We ran r2SCAN on Zr7Co2Se2 (Imm2, No. 44) and found that its average Zr Bader charge is 1.07 e, its average Co Bader charge is -2.22 e and its average Se Bader charge is -1.53 e. We ran r2SCAN+rVV10 on C7H7BN2O (P21/c) and found that its average C Bader charge is -0.03 e, its average H Bader charge is 0.19 e, its average B Bader charge is 2.25 e, its average O Bader charge is -1.47 e and its average N Bader charge is -0.95 e. We ran r2SCAN on BaZnBe2(BO3)2F2 (P-3, No. 147) and found that its average Ba Bader charge is 1.71 e, its average Zn Bader charge is 1.42 e, its average Be Bader charge is 1.77 e, its average B Bader charge is 2.42 e, its average O Bader charge is -1.62 e and its average F Bader charge is -0.89 e. When HfTi2Ge (Cmcm, No. 63) is calculated with r2SCAN, the average Hf Bader charge is 1.29 e, the average Ti Bader charge is 0.38 e and the average Ge Bader charge is -2.06 e. We ran r2SCAN on Cu6ZnGe (P-6m2, No. 187) and found that its average Cu Bader charge is -0.02 e, its average Zn Bader charge is 0.21 e and its average Ge Bader charge is -0.08 e. We ran r2SCAN on Rb2Au3Sn2 (P2_1/c, No. 14) and found that its average Rb Bader charge is 0.79 e, its average Au Bader charge is -0.81 e and its average Sn Bader charge is 0.43 e. We ran r2SCAN on MgRuCuGa (Pmmm) and found that its average Mg Bader charge is 1.59 e, its average Ru Bader charge is -1.13 e, its average Cu Bader charge is -0.55 e and its average Ga Bader charge is 0.09 e. We ran r2SCAN on VNi12Si3 (P4/mmm, No. 123) and found that its average V Bader charge is 1.17 e, its average Ni Bader charge is -0.20 e and its average Si Bader charge is 0.42 e. When HfNb2C3 (Immm, No. 71) is calculated with r2SCAN, the average Hf Bader charge is 2.04 e, the average Nb Bader charge is 1.86 e and the average C Bader charge is -1.92 e. When Zr6GaBi2 (P-62m) is calculated with r2SCAN, the average Zr Bader charge is 0.91 e, the average Ga Bader charge is -1.96 e and the average Bi Bader charge is -1.74 e. When Cr2Ni3Rh4 (C2/m, No. 12) is calculated with r2SCAN, the average Cr Bader charge is 0.96 e, the average Ni Bader charge is -0.01 e and the average Rh Bader charge is -0.47 e. When BaIn2O4 (P2_1/m, No. 11) is calculated with r2SCAN, the average Ba Bader charge is 1.57 e, the average In Bader charge is 1.90 e and the average O Bader charge is -1.34 e.